DFT results

Crystal & Symmetry & Theory & Spectral extent of optical hyperbolicity [eV] & Interband ε$_2$ averaged over 800–2500 nm \\
\hline
monoclinic PdAu & No. 12 & r2SCAN & 0.00 & 35 \\
tetragonal Sc$_3$Ir$_2$Zn & No. 123 & r2SCAN & 0.00 & 41 \\
tetragonal La$_2$MgAg$_3$In$_4$ & No. 115 & r2SCAN & 0.00 & 28 \\
tetragonal BaLaIn$_2$ & No. 123 & r2SCAN & 0.00 & 25 \\
monoclinic Ca$_2$Al$_5$ & No. 12 & r2SCAN & 0.00 & 35 \\
orthorhombic TiVB$_4$ & No. 71 & r2SCAN & 0.00 & 28 \\
orthorhombic MgNiCu & No. 74 & r2SCAN & 0.00 & 38 \\
orthorhombic SrCaGa & No. 62 & r2SCAN & 0.00 & 30 \\
monoclinic Ca$_3$Pt$_3$Ge & No. 12 & r2SCAN & 0.00 & 32 \\
PdRhO2 & R-3m & r2SCAN & 0.56 & 7.0 \\
orthorhombic Ag$_4$Zn$_8$Ge & No. 25 & r2SCAN & 0.00 & 49 \\
tetragonal Sr$_2$NiPd$_3$Ga$_4$ & No. 115 & r2SCAN & 0.00 & 41 \\
orthorhombic Sn$_4$Sb$_3$Se & No. 65 & r2SCAN+rVV10 & 0.00 & 58 \\
La2NiZn3Ga4 & P-4m2 & r2SCAN & 0.00 & 33 \\
tetragonal Mg$_3$Zn$_2$In & No. 123 & r2SCAN & 0.00 & 40 \\
tetragonal La$_2$Ni$_3$RuGa$_4$ & No. 115 & r2SCAN & 0.00 & 43 \\
monoclinic Zn$_5$Ga$_4$Al$_2$ & No. 12 & r2SCAN & 0.00 & 102 \\
monoclinic Sr$_4$Pt$_2$Al$_3$ & No. 12 & r2SCAN & 0.00 & 34 \\
monoclinic BaMg$_9$Au$_3$ & No. 12 & r2SCAN & 0.00 & 54 \\
hexagonal Mn$_3$ZnC$_2$ & No. 194 & r2SCAN & 0.00 & 34 \\
orthorhombic Sc$_2$CuAl$_3$ & No. 25 & r2SCAN & 0.00 & 32 \\
monoclinic Pt$_3$AuB & No. 12 & r2SCAN & 0.00 & 40 \\
rhombohedral Ba$_2$Au$_2$Zn$_{15}$ & No. 166 & r2SCAN & 0.00 & 60 \\
tetragonal Mg$_6$CuGa & No. 139 & r2SCAN & 0.00 & 59 \\